At the DFT (r2SCAN) level, IrTaTi2 [No. 40] shows an energy above hull of 0.0 meV/atom, a cohesive energy of 6.71 eV/atom, a states at Fermi level of 0.73 per eV per atom, an unenhanced Sommerfeld coefficient of 6.84 mJ/(mol K²), a density of 12.15 g/cm³ and a formation energy with spin-orbit coupling of -0.617 eV/atom.
At the DFT (r2SCAN) level, InNi4Tm [No. 216] shows an energy above hull of 0.0 meV/atom, a states at Fermi level of 0.74 per eV per atom, an unenhanced Sommerfeld coefficient of 10.50 mJ/(mol K²) and a density of 10.33 g/cm³.
According to DFT (r2SCAN), CdSrB2O5 [No. 15] has a vibrational entropy (50 K) of 13.5 J/(mol K), a vibrational entropy (100 K) of 47.7 J/(mol K), a vibrational entropy (200 K) of 114.3 J/(mol K), a vibrational entropy (298 K) of 167.4 J/(mol K), a vibrational entropy (600 K) of 287.1 J/(mol K) and a vibrational entropy (1000 K) of 390.6 J/(mol K).
According to DFT (r2SCAN), zinc metagermanate ilmenite (ZnGeO3) has a volume at 300 K of 9.98 Å³/atom, a density at 300 K of 6.19 g/cm³, a static bulk modulus of 191 GPa, a bulk modulus at 0 K of 184 GPa, a bulk modulus at 300 K of 180 GPa and a heat capacity at constant pressure at 300 K of 93.5 J/(mol K).
At the DFT (r2SCAN) level, In3Ir [No. 62] shows a vibrational entropy (50 K) of 26.4 J/(mol K), a vibrational entropy (100 K) of 71.6 J/(mol K), a vibrational entropy (200 K) of 132.8 J/(mol K), a vibrational entropy (298 K) of 170.8 J/(mol K), a vibrational entropy (600 K) of 239.6 J/(mol K) and a vibrational entropy (1000 K) of 290.4 J/(mol K).
According to PET-OMAD-S (machine-learned potential), Cu2SrSi2 [No. 69] has a mean linear thermal expansion coefficient at 300 K of 15.15 10⁻⁶/K, a mean Grüneisen parameter at 300 K of 1.724, a heat capacity at constant pressure at 300 K of 117.40 J/(mol K) and an entropy at 298.15 K of 150.80 J/(mol K).
At the PBEsol+DMFT level, Fe3Al2Si [P-3m1] (-1% biaxial strain in the (0001) plane) shows an electronic heat capacity coefficient γ of 20.760 mJ/(mol K²).
At the DFT (r2SCAN) level, Ni16Zr6Ge7 [No. 225] shows a vibrational entropy (50 K) of 49 J/(mol K), a vibrational entropy (100 K) of 238 J/(mol K), a vibrational entropy (200 K) of 606 J/(mol K), a vibrational entropy (298 K) of 864 J/(mol K), a vibrational entropy (600 K) of 1351 J/(mol K) and a vibrational entropy (1000 K) of 1717 J/(mol K).
At the r2SCAN+rVV10 level, chalcopyrite SnMgSb2 shows an isochoric heat capacity (50 K) of 40.4 J/(mol K), an isochoric heat capacity (100 K) of 69.2 J/(mol K), an isochoric heat capacity (200 K) of 89.6 J/(mol K), an isochoric heat capacity (298 K) of 94.8 J/(mol K), an isochoric heat capacity (600 K) of 98.4 J/(mol K) and an isochoric heat capacity (1000 K) of 99.2 J/(mol K).
At the PBEsol+DMFT level, PdNb2S4 [No. 12] shows an electronic heat capacity coefficient γ of 9.674 mJ/(mol K²).
According to a learned potential, harmonic, on a structure that the potential relaxed and DFT didn't, YPdRuO6 [P21/m] has a ratio of the lowest phonon gap's upper edge to its lower (1 if there is no gap) by a learned potential of 1.24, a zero-point energy by a learned potential of 69.5 meV per atom and a vibrational entropy at 298 K by a learned potential of 168.3 J/(mol K).
According to DFT (r2SCAN), ZnInSnS4 [Imma] has an energy above hull of 87 meV/atom, a cohesive energy of 3.35 eV/atom, a states at Fermi level of 0.28 per eV per atom, an unenhanced Sommerfeld coefficient of 4.62 mJ/(mol K²), a density of 4.59 g/cm³ and a formation energy with spin-orbit coupling of -0.639 eV/atom.
At the DFT (r2SCAN) level, ZnPt4La2Si3 [No. 115] shows an energy above hull of 0.0 meV/atom, a cohesive energy of 5.74 eV/atom, a states at Fermi level of 0.49 per eV per atom, an unenhanced Sommerfeld coefficient of 11.5 mJ/(mol K²), a density of 10.85 g/cm³ and a formation energy with spin-orbit coupling of -1.115 eV/atom.
At the PBEsol+DMFT level, D022 VPt3 [I4/mmm] (-1.2% biaxial strain in the (001) plane) shows an electronic heat capacity coefficient γ of 17.136 mJ/(mol K²).
According to DFT (r2SCAN), In3AgBa6 [No. 11] has an energy above hull of 42 meV/atom, a cohesive energy of 2.62 eV/atom, a states at Fermi level of 0.65 per eV per atom, an unenhanced Sommerfeld coefficient of 15.3 mJ/(mol K²) and a density of 5.27 g/cm³.
According to r2SCAN+rVV10, Sr4SbNTe [No. 63] has a vibrational entropy (50 K) of 45.5 J/(mol K), a vibrational entropy (100 K) of 119.0 J/(mol K), a vibrational entropy (200 K) of 219.8 J/(mol K), a vibrational entropy (298 K) of 284.2 J/(mol K), a vibrational entropy (600 K) of 403.2 J/(mol K) and a vibrational entropy (1000 K) of 491.4 J/(mol K).